DFT results

Formula & Symmetry & Theory & Computed smallest valence-to-conduction band separation at the same k-point [eV] \\
\hline
Sr2CrNpO6 & I4/m & r2SCAN+U & 1.07 \\